Formula & Symmetry & Case & Functional & Remark & Result \\
\hline
orthorhombic Bi$_3$Ca$_2$In$_3$ & Pmmm, no. 47 & - & r2SCAN+rVV10 & - & unscreened plasma energy of free electrons 5.75 eV; least unscreened plasma energy over polarisations 4.91 eV; lowest plasmon 11.57 eV; plasmonic quality −ε1/ε2 at 633 nm 1.0; sunlight absorbed by an opaque piece 23 %; daylight through a 10 nm film 23 % \\
orthorhombic MnRuY & Imma, no. 74 & - & r2SCAN meta-GGA & - & volume 18.1 Å³ per atom \\
(10$\bar{1}$1)-oriented rhombohedral CrFe$_4$Mn$_3$Ti$_3$Zr surface & R3m, no. 160 & - & r2SCAN meta-GGA & - & surface energy 2.23 J/m² \\
cubic ordered Mg$_2$In$_{1.5}$Ga$_{1.5}$ & I$\bar{4}$3d, no. 220 & - & r2SCAN meta-GGA & - & volume 21.9 Å³ per atom \\
BaV4O9 & P2/c & (101) surface, ending in half a plane of BaO5 over 2 O & r2SCAN+U & - & surface energy 0.71 J/m² \\
orthorhombic CuSScSrTe$_2$ & Cmcm, no. 63 & positive charge carriers (holes) & HSE06 + spin-orbit coupling & - & Seebeck coefficient at 900 K (doping 1e+18 per cm³) 553 μV/K; Seebeck coefficient at 900 K (doping 1e+19 per cm³) 398 μV/K; Seebeck coefficient at 900 K (doping 1e+20 per cm³) 217 μV/K; Seebeck coefficient at 900 K (doping 1e+21 per cm³) 76 μV/K \\
79Ta$_2$O$_5$–14La$_2$O$_3$–7Al$_2$O$_3$ glass (mol%) & - & - & r2SCAN meta-GGA & a learned potential made the glass & static dielectric constant 17.567 \\
hexagonal Ba$_3$O$_9$Sc$_4$ & P6$_3$/m, no. 176 & - & HSE06 hybrid DFT & - & energy of formation -3.31 eV per atom \\
orthorhombic Hf$_4$InNb$_4$Sn & Cmmm, no. 65 & - & PET-OMat-S (machine-learned potential) & - & shear modulus (Hill average) 41.44 GPa; Young's modulus (Hill average) 111.7 GPa; Poisson's ratio (Hill average) 0.348; longitudinal speed of sound in a polycrystal 4.074 km/s; transverse speed of sound in a polycrystal 1.967 km/s; elastic Debye temperature 240.7 K \\
orthorhombic AlAuSTe & I2$_1$2$_1$2$_1$, no. 24 & - & M11 & - & calculated smallest direct gap 5.506 eV \\
triclinic Mg$_2$O$_7$V$_2$ & - & hydrogen interstitial (H$_\text{i}$) & HSE06 hybrid DFT & - & zero phonon line (hole capture at charge 0) 2.55 eV; relaxation energy (hole capture at charge 0) 1.22 eV; mean phonon energy (hole capture at charge 0) 82 meV; lower bound on the Huang Rhys factor (hole capture at charge 0) 14.9; classical barrier to nonradiative capture (hole capture at charge 0) 0.36 eV; emission peak if radiative (hole capture at charge 0) 1.33 eV \\
monoclinic Mo$_2$O$_8$Zr & C2/m, no. 12 & self-localized electron & r2SCAN+rVV10 & - & trapping energy 0.34 eV; level below conduction band 1.34 eV; distortion energy 1.00 eV \\
rhombohedral H$_6$OsTh & R$\bar{3}$m, no. 166 & under biaxial strain of +3% in the (10$\bar{1}$0) plane, other dimensions fixed & r2SCAN meta-GGA & - & energy relative to the unstrained cell 11.52 meV/atom; mean in-plane stress, positive in tension 6.657 GPa \\
triclinic Ba$_2$Na$_2$O$_2$S$_4$U & P$\bar{1}$, no. 2 & potassium at the barium position (KBa), in the growth environment that most promotes this defect & r2SCAN with HSE06 band edges & further charges may be stable & formation energy with Fermi level at valence band top (charge 0) 0.75 eV; formation energy with Fermi level at valence band top (charge -1) 1.47 eV \\
Ta4W3Mn & P4/mmm & - & r2SCAN meta-GGA & - & width of hyperbolic range 0.00 eV; mean interband ε2 from 800 to 2500 nm 32 \\
rhombohedral Hg$_2$Pb$_2$S$_3$Se & R$\bar{3}$m, no. 166 & - & WC & - & calculated band gap 0.00 eV \\